Computed values

| formula | space group | case | method | remark | result | observed |
|---|---|---|---|---|---|---|
| AgIn2SnSr | I4mm, no. 107 | - | DFT (r2SCAN) | - | ΔE_f -0.43 eV/atom | - |
| Pr3WO6Cl3 | P63/m | at 300 K | DFT (r2SCAN) | - | κ-weighted median phonon group velocity for transport along the least conductive direction 1.8 km s⁻¹; median phonon lifetime (heat-carrying modes, minimum-κ direction) 12 ps | - |
| CsCmO2 | P63/mmc | - | DFT (r2SCAN) | - | electron occupation of the 2p subshell per oxygen atom 5.0; centroid of the occupied O 2p PDOS (E_VBM = 0) -2.39 eV | - |
| MgCoPd6 | P4/mmm | - | DFT (r2SCAN) | - | (ρλ)_max (worst transport axis) 10.9 ×10⁻¹⁶ Ω m²; transport spin polarization 22 % | - |
| CuFeO6Pr2 | P2_1/c, no. 14 | - | r²SCAN+U | 4f moments left out | maximum on-site magnetic moment 3.77 μ_B; net magnetization 0.30 T; ferromagnetic stabilization energy relative to the lowest competing magnetic order 120 meV per magnetic atom | - |
| Ca2Mo2O12Rb3V | C2/c, no. 15 | - | DFT (r2SCAN) | - | bulk modulus K 44 GPa | - |
| EuGa3La2 | P4/mmm, no. 123 | - | DFT (PBEsol) | - | transverse acoustic velocity v_T in polycrystalline form 1.940 km s⁻¹; Θ_D (elastic) 219.6 K | - |
| EuGdMg2 | P4/mmm, no. 123 | - | DFT (r2SCAN) | - | abs. cross section per particle volume (small sphere in water, 400–700 nm) 22 μm²/μm³; abs. cross section per particle volume (small sphere in water, 700–1350 nm) 7.8 μm²/μm³ | - |
| B2CoMo2 | Immm, no. 71 | - | hybrid DFT (HSE06) | - | theoretical band-gap energy 0.00 eV | - |
| BaF5Pu | P4/mmm, no. 123 | - | r²SCAN+U | - | electron occupation of the 2p subshell per fluorine atom 5.6; centroid of the occupied F 2p PDOS (E_VBM = 0) -5.19 eV | - |
| S3Zr | P2_1/m, no. 11 | - | r²SCAN+rVV10 | - | highest zone-center phonon frequency with LO-TO splitting 537 1/cm | - |
| Ge3Y5 | I4/mcm, no. 140 | - | DFT (r2SCAN) | - | Drude plasma frequency 1.65 eV; Fermi-surface rms average of v_F 2.07 ×10⁵ m/s; bulk resistivity × electron mean free path 42.8 ×10⁻¹⁶ Ω m²; smallest intraband plasma frequency 1.65 eV; maximum plasma frequency 1.66 eV; resistivity scaling figure of merit ρλ for the best axis 41.7 ×10⁻¹⁶ Ω m² | - |
| beta-NaFeO2-type InLiSe2 | - | - | r²SCAN+rVV10 | - | ΔE_f -1.03 eV/atom | - |
| GeO3Zn | Amm2, no. 38 | +2.4% strain applied along the [010] axis | DFT (r2SCAN) | - | minimum optical phonon frequency ω_min at the Γ point (imaginary modes negative) 81.48 1/cm; average high-frequency dielectric constant 3.134; direction-averaged n(0) 1.770 | - |
| F6Li2U | P-31m, no. 162 | - | r²SCAN+U | - | atomic volume 12.1 Å^3/atom | - |
| LiBi2RuO6 | P21/c | - | hybrid DFT (HSE06) | - | theoretical band-gap energy 1.50 eV | - |
| RbLuO2 (10-11) [R-3m]/AgAlSe2 (110) [I-42d] interface | - | - | r²SCAN+rVV10 with HSE06 band edges | - | VBM of RbLuO2 relative to AgAlSe2 -1.13 eV; CBM of RbLuO2 relative to AgAlSe2 1.73 eV | - |
| amorphous Hf54Ti24Zr22 oxide | - | - | r²SCAN+rVV10 | a learned potential made the glass | mass density 7.438 g cm⁻³; E-modulus 148.836 GPa; mean cationic coordination number ⟨CN⟩ 6.420; average distance between bonded atoms 2.086 Å; formation energy -3.615 eV/atom | - |
| Sr3PoO6 | P21/c | - | r²SCAN + SOC | - | r2SCAN gap with SOC 2.46 eV | - |
| Mg3P2 | P-3m1, no. 164 | - | DFT (r2SCAN) | - | rigidity modulus 30.3 GPa; E-modulus 78.8 GPa; Poisson ratio (ν) 0.30; ρ 2.30 g cm⁻³; bulk modulus −V(∂P/∂V) 65.1 GPa; A_U 2.3 | Mg3P2 (Ia-3): density 2.055 g/cm³ |
| monoclinic Cu2GeS3 | Cc | +0.75% biaxial strain in the (001) plane | PET-OMat-S (machine-learned potential) | - | minimum optical phonon frequency ω_min at the Γ point (imaginary modes negative) 59.71 1/cm | - |
| Ni2MnPtO8 | P2/m | at 600 K | r²SCAN+U | - | κ-weighted median phonon group velocity for transport along the least conductive direction 2.0 km s⁻¹; median phonon lifetime (heat-carrying modes, minimum-κ direction) 4.3 ps | - |
| Ti3CoPd2Ge3 | Amm2 | - | DFT (r2SCAN) | - | ΔE_f -0.65 eV/atom | - |
| Co3Sn4 | R-3m, no. 166 | - | DFT (r2SCAN) | - | transverse acoustic velocity v_T in polycrystalline form 1.949 km s⁻¹; Θ_D (elastic) 254.3 K | - |